Calculated properties

Crystal  Space group  Theory  Remark  E_mix (ref. Zr2Ir6B and Hf2Ir6B, both Fm-3m) [meV atom⁻¹]
HfZrIr6B (hafnium zirconium iridium boride)  F-43m, No. 216  sX-LDA  doubtful: it includes the strain energy of another functional's geometry  1.130